Calculated properties

Crystal; Space group; Case; Method; Result
VTi5C6; C2/m, monoclinic; +1.5% equibiaxial strain in (100), other strain components zero; PBEsol+DMFT; electronic specific heat coefficient C_el/T 8.33 mJ/(mol K²)
Mg4PdAg3; P4/mmm; -; DFT (r2SCAN); "energy above the hull (EAH) 1 meV/atom; cohesive energy E_c 2.78 eV/atom; DOS at the Fermi level 0.28 per eV per atom; γ_bare 5.20 mJ/(mol K²); mass per unit volume 6.27 g/cc"
CaFe4O6; Cmcm; -; r2SCAN+U; "vibrational contribution to the entropy at 50 K 9 J/(mol K); vibrational contribution to the entropy at 100 K 44 J/(mol K); vibrational contribution to the entropy at 200 K 138 J/(mol K); vibrational contribution to the entropy at 298 K 218 J/(mol K); vibrational contribution to the entropy at 600 K 389 J/(mol K); vibrational contribution to the entropy at 1000 K 525 J/(mol K)"
ScRhAu4; C2/m, monoclinic; -; DFT (r2SCAN); "energy above the hull (EAH) 75 meV/atom; cohesive energy E_c 4.27 eV/atom; DOS at the Fermi level 0.54 per eV per atom; γ_bare 7.56 mJ/(mol K²); mass per unit volume 15.24 g/cc; energy of formation including the spin-orbit interaction -0.430 eV/atom"